{"compound": "CrAu8", "space_group": "I4/mmm", "method": "r2SCAN", "logarithmic derivative of the magnetic moment with respect to volume": 0.12, "bulk modulus [GPa]": 147}
{"compound": "BaPtRhO6", "space_group": "P312", "method": "r2SCAN", "shear elastic modulus [GPa]": 35.0, "tensile modulus [GPa]": 94.0, "Poisson's ratio ν": 0.34, "volumetric mass density [g cm⁻³]": 6.47, "bulk modulus [GPa]": 93.4, "AU": 0.83}
{"compound": "Pd₃CuZn₄", "space_group": "No. 123", "method": "r2SCAN", "product of resistivity and electron mean free path along the least favourable axis [×10⁻¹⁶ Ω m²]": 11.3}
{"compound": "Nd₃RuO₇", "space_group": "No. 38", "method": "r2SCAN", "electron band mass [m_0]": 2.20}
{"compound": "Ni2B", "space_group": "Pnma", "system": "(001) surface, 12.5 Å film", "method": "PBEsol", "vacuum work function [eV]": 5.0}
{"compound": "La12Co6Pt", "space_group": "Im-3", "method": "r2SCAN", "net magnetic moment μ [Bohr magnetons per atom]": 0.0}
{"compound": "YNiPuO₆", "space_group": "No. 163", "method": "r2SCAN+U", "net magnetic moment μ [Bohr magnetons per atom]": 0.0}
{"compound": "KZnInCl₆", "space_group": "No. 5", "method": "HSE03", "calculated band gap Eg [eV]": 4.9}